Computed values

| Compound | Space group | Theory | States at the Fermi level [per eV per atom] |
|---|---|---|---|
| Ga2MoRu3 | No. 123 | r2SCAN | 0.69 |